First-principles data

compound	symmetry	case	functional	remark	result
MnSbSe4	C2/m	300 K	r2SCAN+rVV10	metallic, and in good metals electrons carry most of the heat; the lattice part leaves out scattering by electrons, so may be too high	lattice thermal conductivity κL in the a direction 1.5 W/(m·K); b-axis lattice thermal conductivity 11 W/(m·K); lattice thermal conductivity along [001] 8.9 W/(m·K)
CoP2	P21/c	at 300 K	r2SCAN meta-GGA	-	phononic part of the thermal conductivity 57 W/(m·K); isotopically pure lattice thermal conductivity 57 W/(m·K); phonon thermal conductivity for a grain size of 100 nm 29 W/(m·K); thermal diffusivity of the lattice 22 mm²/s; isochoric volumetric heat capacity 2.60 MJ/(m³ K); Cv-weighted anharmonic phonon linewidth as % of frequency 0.17
BaGdFe2O5	Pmma	300 K	r2SCAN+U	-	phononic part of the thermal conductivity 3.5 W/(m·K); isotopically pure lattice thermal conductivity 3.5 W/(m·K); phonon thermal conductivity for a grain size of 100 nm 2.7 W/(m·K); thermal diffusivity of the lattice 1.3 mm²/s; isochoric volumetric heat capacity 2.61 MJ/(m³ K); Cv-weighted anharmonic phonon linewidth as % of frequency 4.3
Ba3In2P4	C2/c	300 K	r2SCAN+rVV10	-	lattice thermal conductivity κL in the a direction 1.7 W/(m·K); b-axis lattice thermal conductivity 1.6 W/(m·K); lattice thermal conductivity along [001] 1.4 W/(m·K)
MnFe3Te4	Cm	300 K	r2SCAN meta-GGA	-	lattice thermal conductivity κL in the a direction 2.8 W/(m·K); b-axis lattice thermal conductivity 2.6 W/(m·K); lattice thermal conductivity along [001] 3.2 W/(m·K)
CsErS2	R-3m	600 K	r2SCAN+rVV10	-	phononic part of the thermal conductivity 1.9 W/(m·K); isotopically pure lattice thermal conductivity 1.9 W/(m·K); phonon thermal conductivity for a grain size of 100 nm 1.5 W/(m·K); thermal diffusivity of the lattice 1.3 mm²/s; isochoric volumetric heat capacity 1.46 MJ/(m³ K); Cv-weighted anharmonic phonon linewidth as % of frequency 3.9
Ca2PN3	Cmce	300 K	r2SCAN meta-GGA	-	lattice thermal conductivity κL in the a direction 9.1 W/(m·K); b-axis lattice thermal conductivity 6.2 W/(m·K); lattice thermal conductivity along [001] 6.8 W/(m·K)